Calculated properties

## Ru-Mo-Ga compound Ru2MoGa [Fm-3m]
r²SCAN results
ruthenium 4d density of states at the Fermi energy per eV per ruthenium atom: 0.39
molybdenum 4d density of states at the Fermi energy per eV per molybdenum atom: 1.30
gallium 4s density of states at the Fermi energy per eV per gallium atom: 0.040
gallium 4p density of states at the Fermi energy per eV per gallium atom: 0.028

## Hf2TlC (hafnium thallium carbide) [P6_3/mmc]
r²SCAN results
hafnium 5d density of states at the Fermi energy per eV per hafnium atom: 0.36
thallium 6s density of states at the Fermi energy per eV per thallium atom: 0.031
thallium 6p density of states at the Fermi energy per eV per thallium atom: 0.12
carbon 2p density of states at the Fermi energy per eV per carbon atom: 0.031

## Hf-Cu-Zn compound HfCu2Zn [Fm-3m]
r²SCAN results
hafnium 5d density of states at the Fermi energy per eV per hafnium atom: 0.74
copper 3d density of states at the Fermi energy per eV per copper atom: 0.094
zinc 3d density of states at the Fermi energy per eV per zinc atom: 0.012

## Y-Ga-Al compound Y2Ga6Al [P-3m1]
r²SCAN results
yttrium 4d density of states at the Fermi energy per eV per yttrium atom: 0.39
gallium 4s density of states at the Fermi energy per eV per gallium atom: 0.064
gallium 4p density of states at the Fermi energy per eV per gallium atom: 0.18
aluminum 3p density of states at the Fermi energy per eV per aluminum atom: 0.14

## NaCl-type AmP
r²SCAN results
americium 6d density of states at the Fermi energy per eV per americium atom: 0.37
americium 5f density of states at the Fermi energy per eV per americium atom: 1.86
phosphorus 3p density of states at the Fermi energy per eV per phosphorus atom: 0.25

## TiRhSi [Pnma]
r²SCAN results
titanium 3d density of states at the Fermi energy per eV per titanium atom: 1.49
rhodium 4d density of states at the Fermi energy per eV per rhodium atom: 0.60
silicon 3p density of states at the Fermi energy per eV per silicon atom: 0.27

## Nb2Pd3Pt4 [C2/m]
r²SCAN results
niobium 4d density of states at the Fermi energy per eV per niobium atom: 0.83
palladium 4d density of states at the Fermi energy per eV per palladium atom: 0.30
platinum 5d density of states at the Fermi energy per eV per platinum atom: 0.34

## Sc-Cu-Al compound ScCuAl [P-62m]
r²SCAN results
scandium 3d density of states at the Fermi energy per eV per scandium atom: 0.57
copper 3d density of states at the Fermi energy per eV per copper atom: 0.066
aluminum 3p density of states at the Fermi energy per eV per aluminum atom: 0.26

## Ni4PdCu3 [P2/c]
r²SCAN results
nickel 3d density of states at the Fermi energy per eV per nickel atom: 1.29
palladium 4d density of states at the Fermi energy per eV per palladium atom: 0.40
copper 3d density of states at the Fermi energy per eV per copper atom: 0.18

## W-Rh-Ir compound W2Rh3Ir3 [Amm2]
r²SCAN results
tungsten 5d density of states at the Fermi energy per eV per tungsten atom: 0.50
rhodium 4d density of states at the Fermi energy per eV per rhodium atom: 0.72
iridium 5d density of states at the Fermi energy per eV per iridium atom: 0.53

## La2Pt6AlB (lanthanum platinum aluminum boride) [I4mm]
r²SCAN results
lanthanum 5d density of states at the Fermi energy per eV per lanthanum atom: 0.21
lanthanum 4f density of states at the Fermi energy per eV per lanthanum atom: 0.023
platinum 5d density of states at the Fermi energy per eV per platinum atom: 0.059
aluminum 3p density of states at the Fermi energy per eV per aluminum atom: 0.087
boron 2p density of states at the Fermi energy per eV per boron atom: 0.15

## Sc-Co compound ScCo5 [F-43m]
r²SCAN results
scandium 3d density of states at the Fermi energy per eV per scandium atom: 0.30
cobalt 3d density of states at the Fermi energy per eV per cobalt atom: 0.88

## Ca-Sn-Bi compound Ca4SnBi2 [C2/m]
r²SCAN+rVV10 results
calcium 3d density of states at the Fermi energy per eV per calcium atom: 0.001
tin 5s density of states at the Fermi energy per eV per tin atom: 0.00
tin 5p density of states at the Fermi energy per eV per tin atom: 0.002
bismuth 6s density of states at the Fermi energy per eV per bismuth atom: 0.00
bismuth 6p density of states at the Fermi energy per eV per bismuth atom: 0.002

## Hf-Ti-Sn compound HfTi6Sn6 [P6/mmm]
r²SCAN results
hafnium 5d density of states at the Fermi energy per eV per hafnium atom: 0.79
titanium 3d density of states at the Fermi energy per eV per titanium atom: 0.70
tin 5s density of states at the Fermi energy per eV per tin atom: 0.014
tin 5p density of states at the Fermi energy per eV per tin atom: 0.14

## Sr-In compound Sr4In3 [R-3]
r²SCAN results
strontium 4d density of states at the Fermi energy per eV per strontium atom: 0.41
indium 5s density of states at the Fermi energy per eV per indium atom: 0.034
indium 5p density of states at the Fermi energy per eV per indium atom: 0.73

## Ca-Pd-Bi compound Ca2Pd4Bi3 [Cmce]
r²SCAN results
calcium 3d density of states at the Fermi energy per eV per calcium atom: 0.17
palladium 4d density of states at the Fermi energy per eV per palladium atom: 0.21
bismuth 6s density of states at the Fermi energy per eV per bismuth atom: 0.048
bismuth 6p density of states at the Fermi energy per eV per bismuth atom: 0.41

## Ca-Pt compound Ca5Pt3 [I4/mcm]
r²SCAN results
calcium 3d density of states at the Fermi energy per eV per calcium atom: 0.28
platinum 5d density of states at the Fermi energy per eV per platinum atom: 0.10

## Y-Pd-Al compound Y2Pd3Al9 [C2/c]
r²SCAN results
yttrium 4d density of states at the Fermi energy per eV per yttrium atom: 1.18
palladium 4d density of states at the Fermi energy per eV per palladium atom: 0.27
aluminum 3p density of states at the Fermi energy per eV per aluminum atom: 0.23

## TbPt2Sn [P63/mmc]
r²SCAN results
terbium 5d density of states at the Fermi energy per eV per terbium atom: 0.50
platinum 5d density of states at the Fermi energy per eV per platinum atom: 0.20
tin 5s density of states at the Fermi energy per eV per tin atom: 0.034
tin 5p density of states at the Fermi energy per eV per tin atom: 0.55

## Ti-Ni-Zn compound TiNi2Zn [P4/mmm]
r²SCAN results
titanium 3d density of states at the Fermi energy per eV per titanium atom: 0.99
nickel 3d density of states at the Fermi energy per eV per nickel atom: 0.65
zinc 3d density of states at the Fermi energy per eV per zinc atom: 0.011

## Pt2Al [Pmma]
r²SCAN results
platinum 5d density of states at the Fermi energy per eV per platinum atom: 0.19
aluminum 3p density of states at the Fermi energy per eV per aluminum atom: 0.070

## Mg-In-Sn compound Mg8In2Sn [C2/m]
r²SCAN results
indium 5s density of states at the Fermi energy per eV per indium atom: 0.088
indium 5p density of states at the Fermi energy per eV per indium atom: 0.50
tin 5s density of states at the Fermi energy per eV per tin atom: 0.047
tin 5p density of states at the Fermi energy per eV per tin atom: 0.40

## SrPdSb [I41md]
r²SCAN+rVV10 results
strontium 4d density of states at the Fermi energy per eV per strontium atom: 0.21
palladium 4d density of states at the Fermi energy per eV per palladium atom: 0.28
antimony 5s density of states at the Fermi energy per eV per antimony atom: 0.017
antimony 5p density of states at the Fermi energy per eV per antimony atom: 0.54

## La3Te2S [C2/m]
r²SCAN+rVV10 results
lanthanum 5d density of states at the Fermi energy per eV per lanthanum atom: 0.64
lanthanum 4f density of states at the Fermi energy per eV per lanthanum atom: 0.13
tellurium 5s density of states at the Fermi energy per eV per tellurium atom: 0.003
tellurium 5p density of states at the Fermi energy per eV per tellurium atom: 0.055
sulfur 3p density of states at the Fermi energy per eV per sulfur atom: 0.029